DFT results

Crystal	Space group	Theory	Result
AgCd2GaS4	Pmn21	r2SCAN+rVV10	conventional cell volume (Z = 2) 370.1 Å³
HfMn2P2	I4/mmm	r2SCAN	unit cell volume (10 atoms) 128.9 Å³